Computed values

SCAN gives the (100) facet of LiAuS2 in C2/m (13.4 Å thick film) a surface ionization energy of 6.22 eV.
r2SCAN meta-GGA gives the (100) facet of Zn3Sn2O7 in Cmc2_1 a surface ionization energy of 6.45 eV.
r2SCAN+rVV10 gives the (100) facet of HgCd2SeS2 in Cmc2_1 (terminated by CdS over CdS, from the bulk band edges) a surface ionization energy of 6.08 eV.
DFT (PBEsol) predicts that the (11-20) surface of YScCu2O4 in P-3m1 (5.0 Å film) has a surface ionization energy of 3.87 eV.
r2SCAN meta-GGA predicts that the (100) facet of Cu2TiO3 in C2/m has a surface ionization energy of 4.46 eV.
r2SCAN meta-GGA gives the (3-2-12) facet of Ca3GeN3 in R-3 a surface ionization energy of 2.93 eV.
r2SCAN meta-GGA gives the (10-11) facet of BaRu2O6 in P-31m (terminated by 2 O over Ru, from the bulk band edges) a surface ionization energy of 5.71 eV.
r2SCAN meta-GGA predicts that the (010) surface of CaBiO(PO4) in P-1 (ending in O over P, from the bulk band edges) has a surface ionization energy of 7.76 eV.
HSE06 hybrid DFT predicts that the (010) facet of LaMgB3O7 in Cmme (terminated by a half layer of LaO over BO, from the bulk band edges) has a surface ionization energy of 5.88 eV.
r2SCAN meta-GGA gives the (20-1) facet of monoclinic Ga2O3 (terminated by a half layer of Ga over 2 O, from the bulk band edges) a surface ionization energy of 7.62 eV.
r2SCAN+rVV10 gives the (100) facet of luzonite-type InGa3As4 (terminated by a half layer of Ga over 2 As, from the bulk band edges) a surface ionization energy of 4.88 eV.
r2SCAN meta-GGA gives the (210) facet of Sr6HfO8 in Fm-3m (terminated by O over Sr2HfO2, from the bulk band edges) a surface ionization energy of 4.90 eV.
r2SCAN+rVV10 predicts that the (010) facet of HgCdSe2 in Pmn2_1 (terminated by a half layer of HgSe over CdSe, from the bulk band edges) has a surface ionization energy of 6.06 eV.
r2SCAN meta-GGA predicts that the (311) surface of Y2ZnO4 in C2/m (ending in 2 Y over ZnO4, from the bulk band edges) has a surface ionization energy of 5.17 eV.
HSE06 hybrid DFT gives the (100) surface of SrRuO3 in Cm (ending in Ru over Sr, from the bulk band edges) a surface ionization energy of 5.01 eV.
r2SCAN+U predicts that the (010) facet of BaTi8O16 in P-1 (terminated by a half layer of Ba over 2 O, from the bulk band edges) has a surface ionization energy of 3.55 eV.